Calculated properties

Sc3Sb2Te in Immm, no. 71 by r2SCAN+rVV10 => heat of formation -1.23 eV per atom
CuYCaS3 in Pnma, no. 62 by r2SCAN => heat of formation -1.87 eV per atom
AlPt5 in Cmmm, no. 65 by r2SCAN => heat of formation -0.49 eV per atom
AgNCO in Cmcm, no. 63 by LDA => heat of formation 0.28 eV per atom
Pt3PdY4 in Pm, no. 6 by r2SCAN => heat of formation -1.25 eV per atom
Ti7Mo3Te16 in Cm by r2SCAN => heat of formation -0.63 eV per atom
SeS2 in P-3m1, no. 164 by SCAN (remark: doubtful: it includes the strain energy of another functional's geometry) => heat of formation 0.26 eV per atom
SrAs2O6 in P63/mcm, no. 193 by MS-PBEl (remark: doubtful: it includes the strain energy of another functional's geometry) => heat of formation -1.74 eV per atom
Ga11ZnCo4 in P2/m, no. 10 by r2SCAN => heat of formation -0.19 eV per atom
C12H20CoN2O12 in P-1, no. 2 by r2SCAN+U+rVV10 => heat of formation -0.62 eV per atom
Ba3IrN3 in P63/m by r2SCAN => heat of formation -0.62 eV per atom
C40H28N2NiO6 in P-1, no. 2 by r2SCAN+rVV10 => heat of formation -0.12 eV per atom
KHTeO3 in P-1 by MACE-MPA-0 (machine-learned potential) => heat of formation -1.45 eV per atom
CuGeC in C2, no. 5 by r2SCAN => heat of formation 0.09 eV per atom
Au7Cu5Sr in Imm2, no. 44 by r2SCAN => heat of formation -0.22 eV per atom
Ag4Y3Ca in P4/mmm, no. 123 by r2SCAN => heat of formation -0.31 eV per atom
CrCl3 in C2/m, no. 12 by PBEsol => heat of formation -1.17 eV per atom [measured: formation enthalpy = -570.3 kJ/mol (monoclinic, 298 K)]
Pd2ZrHf in Pmmm, no. 47 by HSE06 => heat of formation -0.70 eV per atom
Sr3Ge2O7 in I4/mmm, no. 139 by r2SCAN+rVV10 => heat of formation -2.66 eV per atom
marcasite-type RuP2 in Pnnm, no. 58 by r2SCAN+rVV10 => heat of formation -0.70 eV per atom
ScGaTe2Se in Pnma by r2SCAN => heat of formation -1.08 eV per atom
Mo6Ta2Ti in P-31m, no. 162 by PET-OMat-S (machine-learned potential) => heat of formation -0.11 eV per atom
ZnEu2Ge2OS6 in P-421m, no. 113 by optB86b-vdW => heat of formation -1.31 eV per atom
AlInZnSe2S2 in C2, no. 5 by PET-OMAD-S (machine-learned potential) => heat of formation -0.75 eV per atom
SrOsRuO6 in P312 by LDA (remark: doubtful: it includes the strain energy of another functional's geometry) => heat of formation -1.84 eV per atom
Nb2RaCs2O7 in C2/m, no. 12 by r2SCAN => heat of formation -2.79 eV per atom
TlRbO2 in R3m, no. 160 by r2SCAN+rVV10 (remark: doubtful: it includes the strain energy of another functional's geometry) => heat of formation -1.20 eV per atom
BiYS3 in P21/m, no. 11 by r2SCAN+rVV10 => heat of formation -1.39 eV per atom
Ru3TiC2N2 in I4/mmm, no. 139 by r2SCAN => heat of formation 0.19 eV per atom
Y3Sc4Te in Cmmm, no. 65 by TM (remark: doubtful: it includes the strain energy of another functional's geometry) => heat of formation 0.14 eV per atom
AlZnMg6 in P4/mmm, no. 123 by mBEEF (remark: doubtful: it includes the strain energy of another functional's geometry) => heat of formation 0.00 eV per atom
CaMgAg2Au3 in C2 by r2SCAN+SOC => heat of formation -0.48 eV per atom